With DFT (PBE), we obtain for SnBaAs2 [I-42d, No. 122] a volume of the unit cell of 519.5 Å³, a number of formula units Z of 4 and a volume per atom of 32.47 Å³. With MACE-MPA-0 (machine-learned potential), we obtain for AlAuHf2 [I4/mmm, No. 139] a volume of the unit cell of 150.0 Å³ and a number of atoms in the cell of 8. With PET-OMat-S (machine-learned potential), we obtain for Sn2SeTe [R-3m, No. 166] a volume of the unit cell (hexagonal axes) of 362.2 Å³, a number of formula units Z of 3 and a volume per atom of 30.18 Å³. With r2SCAN meta-GGA, we obtain for UMgSr2S5 [Cmc2_1, No. 36] a volume of the unit cell (Z = 4) of 882.4 Å³. Calculations on AgPd2Zr [I4/mmm, No. 139] with EAM (force field) yield a volume of the unit cell (8 atoms) of 140.3 Å³. Calculations on AuZn [P213] with PET-OMat-S (machine-learned potential) yield a volume of the unit cell (Z = 4) of 131.8 Å³ and a volume per atom of 16.48 Å³. With r2SCAN meta-GGA, we obtain for Zr10Ga2CdIn3 [Fmm2] a volume of the unit cell of 1385 Å³ and a number of atoms in the cell of 64. Calculations on Al4NiCo2Ir [P4/mmm, No. 123] with PET-OMat-S (machine-learned potential) yield a volume of the unit cell of 98.25 Å³ and a number of formula units Z of 1. Calculations on Sn2Ge5Te7 [R-3m, No. 166] with r2SCAN meta-GGA yield a volume of the unit cell (hexagonal axes, Z = 3) of 1183 Å³. Calculations on iron orthotantalate [F222, No. 22] with PET-OMat-S (machine-learned potential) yield a volume of the unit cell (24 atoms) of 307.3 Å³. With PET-OMat-S (machine-learned potential), we obtain for caesium telluride [Fm-3m, No. 225] a volume of the unit cell of 732.2 Å³ and a number of atoms in the cell of 12. Calculations on HfSnSiO6 [P2, No. 3] with DFT-LDA yield a volume of the unit cell (Z = 1) of 176.6 Å³ and a volume per atom of 19.62 Å³. Calculations on ordered In0.5Ga0.5 [P4/mmm, No. 123] with DFT-LDA yield a volume of the unit cell of 41.68 Å³, a number of atoms in the cell of 2 and a volume per atom of 20.84 Å³. Calculations on MnCs3O4 [I-42m, No. 121] with r2SCAN+U yield a volume of the unit cell of 382.2 Å³ and a number of atoms in the cell of 16. With r2SCAN+U, we obtain for Mn2AgO4 [Imma, No. 74] a volume of the unit cell (28 atoms) of 323.7 Å³. With r2SCAN+SOC, we obtain for Al3CuRhPt [I4/mmm, No. 139] a volume of the unit cell (24 atoms) of 324.6 Å³. With HSE06 hybrid DFT, we obtain for AlInCdTe4 [I-4, No. 82] a volume of the unit cell of 480.9 Å³ and a number of formula units Z of 2. With DFT-LDA, we obtain for Ir2CaBP [I4mm, No. 107] a volume of the unit cell (10 atoms) of 140.6 Å³. With r2SCAN meta-GGA, we obtain for CoK3O4 [I-42m, No. 121] a volume of the unit cell (Z = 2) of 287.5 Å³. With r2SCAN meta-GGA, we obtain for Al2Ru3Mo [P4/mmm, No. 123] a volume of the unit cell of 82.56 Å³ and a number of formula units Z of 1. With r2SCAN meta-GGA, we obtain for GaV2C [P6_3/mmc, No. 194] a volume of the unit cell (Z = 2) of 94.64 Å³. With DFT (PBE), we obtain for D023 hafnium trialuminide a volume of the unit cell of 275.4 Å³, a number of atoms in the cell of 16 and a volume per atom of 17.21 Å³. Calculations on rock-salt yttrium mononitride [Fm-3m, No. 225] with WC yield a volume of the unit cell (Z = 4) of 115.0 Å³. Calculations on WCuO3 [Pm-3m, No. 221] with DFT (PBE) yield a volume of the unit cell (Z = 1) of 58.33 Å³.